First-principles data

r²SCAN+U predicts that CeH2CP2O6 (C2/m) (calculated at 300 K) has a median free path (heat carriers) of 42 nm, a median speed (heat carriers) of 2.9 km/s and a median lifetime (heat carriers) of 13 ps.
r²SCAN gives CuAlGeS4 (I-4) (at 600 K) a median free path (heat carriers) of 62 nm, a median speed (heat carriers) of 2.9 km/s and a median lifetime (heat carriers) of 19 ps.